Computed values

According to HSE12, La₆InAgZn₄ in I4/mmm, no. 139 has a volume of the conventional unit cell of 672.2 Å³ and a number of formula units Z of 2.
At the r2SCAN+rVV10 level, PbBrF in P4/nmm shows a unit cell volume (Z = 2) of 131.4 Å³ and a volume per atom of 21.90 Å³.
According to r2SCAN meta-GGA, Mn₄FeRu₃Ni₄In₄ in P4̄3m, no. 215 has a unit cell volume (16 atoms) of 229.9 Å³.
At the DFT (PBEsol) level, AlInN2 in P-4m2 shows a unit-cell volume of 51.06 Å³ and a number of formula units Z of 1.
At the PET-MAD-S 1.6 (machine-learned potential) level, Au₃CuBi₄ in P2/m, no. 10 shows a cell volume V (8 atoms) of 197.4 Å³.
According to r2SCAN+U, Li2NiFe3F12 in P321 has a unit cell volume (Z = 3) of 592.9 Å³ and a volume per atom of 10.98 Å³.
At the r2SCAN meta-GGA level, RhAsP in P2₁/c, no. 14 shows a unit cell volume (Z = 4) of 195.6 Å³.
According to r2SCAN meta-GGA, TaFeP in Pnma, no. 62 has a conventional cell volume of 148.9 Å³, a number of formula units Z of 4 and a volume per atom of 12.41 Å³.